Calculated properties

At the r2SCAN+U level, TlIn2UI6 (R3) shows a sizes of spin moments (with spin-orbit coupling, U) of 2.75 μB and a net spin moment (with spin-orbit coupling) of 2.90 μB per formula unit.
At the r2SCAN meta-GGA level, orthorhombic Hf2Co2In (Immm) shows a sizes of spin moments (with spin-orbit coupling, Co) of 1.11 μB and a net spin moment (with spin-orbit coupling) of 1.54 μB per formula unit.